Calculated properties

compound; space group; method; remark; result
Ti3Pt3Ge2Si; Imm2; r2SCAN meta-GGA; -; "volume of the conventional unit cell (18 atoms) 311.2 Å³; volume per atom 17.29 Å³"
La12Ir6Sn; Im-3; r2SCAN meta-GGA; -; "volume of the conventional unit cell 1138 Å³; number of atoms in the cell 38; volume per atom 29.95 Å³"
NbWMo2S8; Pmm2, No. 25; GFN1-xTB (tight binding); -; "unit cell volume 205.4 Å³; number of formula units Z 1; volume per atom 17.12 Å³"
AuAg2In; P3m1, No. 156; RPBE; -; "volume of the conventional unit cell 81.30 Å³; number of formula units Z 1; volume per atom 20.33 Å³"
In2AsAl2N5; R3m, No. 160; DFT (PBEsol); -; "cell volume V (hexagonal axes) 390.9 Å³; number of formula units Z 3"
Ga4P3N; R3m, No. 160; r2SCAN meta-GGA; -; "unit cell volume (hexagonal axes) 431.4 Å³; number of atoms in the cell 24"
ordered NiGe0.25Si0.75; P4mm, No. 99; OFR2; -; "unit-cell volume 93.94 Å³; number of atoms in the cell 8; volume per atom 11.74 Å³"
BeZnO2; I-42d, No. 122; DFT (PBEsol); -; "cell volume 144.0 Å³; number of formula units Z 4; volume per atom 8.999 Å³"
Rb2GeSeTe; P21/m, No. 11; SevenNet-0 (machine-learned potential); doubtful: it relaxed to a cell whose proportions differ from the given one's by over 8%; "volume of the unit cell 414.2 Å³; number of formula units Z 2"
HgAl2PbBr4; C2/m, No. 12; HISS+SOC; -; "unit cell volume (16 atoms) 545.5 Å³; volume per atom 34.09 Å³"
L12 TiPd3; Pm-3m, No. 221; DFT (PBEsol); -; "cell volume 57.84 Å³; number of formula units Z 1; volume per atom 14.46 Å³"
CsIn2NbTe4; I-42m, No. 121; r2SCAN meta-GGA; -; "cell volume V 635.5 Å³; number of formula units Z 2"
Cs2RuCl4F2; I4/mmm, No. 139; r2SCAN+rVV10; -; "cell volume 488.2 Å³; number of atoms in the cell 18"
La4N2Br; R-3m, No. 166; r2SCAN+rVV10; -; unit cell volume (hexagonal axes, Z = 3) 513.2 Å³
MgTiCl6; P-3, No. 147; HSE06 hybrid DFT; -; unit cell volume (24 atoms) 633.9 Å³
Cd8TeSe6S; F-43m; PET-OMat-S+D3(BJ) (machine-learned potential); -; "unit-cell volume 1854 Å³; number of formula units Z 4; volume per atom 28.96 Å³"
ordered Mg0.25Cd0.75Te; Cm, No. 8; PET-OMAD-S (machine-learned potential); -; unit cell volume (16 atoms) 544.6 Å³
Cs2CdPbCl6; Fm-3m, No. 225; PET-MAD-S 1.6 (machine-learned potential); -; "cell volume 1303 Å³; number of formula units Z 4"
Al5As2P3; R3m, No. 160; HSE06 hybrid DFT; -; "volume of the conventional unit cell (hexagonal axes) 643.7 Å³; number of formula units Z 3"
Ni3Sn4; C2/m, No. 12; DFT (PBE); -; "volume of the conventional unit cell (14 atoms) 256.8 Å³; volume per atom 18.34 Å³"
ordered PbSnSe0.5S1.5; Cmmm, No. 65; MACE-MPA-0 (machine-learned potential); -; "conventional cell volume 430.5 Å³; number of atoms in the cell 16; volume per atom 26.91 Å³"
RbPbI2Br; Pmmm, No. 47; PBEsol+D3(BJ); -; "unit cell volume 203.0 Å³; number of atoms in the cell 5; volume per atom 40.59 Å³"
WTiO4; I-4m2; DFT (PBE); -; "volume of the conventional unit cell 135.0 Å³; number of atoms in the cell 12"
ScGa3O6; R3, No. 146; DFT (PBEsol); -; "volume of the conventional unit cell (hexagonal axes) 314.8 Å³; number of formula units Z 3"